Computed values

HSE06 predicts that Pt_{Al} in a-Al40O60 (average over sites) (remark: this method failed its lab check; a learned potential made the glass) has a transition level above valence band (-2/-3) of 4.13 eV, a transition level below conduction band (-2/-3) of 1.33 eV, a transition level above valence band (-1/-3) of 4.25 eV and a transition level below conduction band (-1/-3) of 1.21 eV.